monoclinic monopotassium phosphate (space group P2₁) by DFT (r2SCAN) → E above hull 0.0 meV/atom, cohesion energy 4.49 eV atom⁻¹, crystal density 2.33 g/cc; vs observed: KH2PO4 (tetragonal, I-42d): density = 2.338 g/cm³ (specific gravity)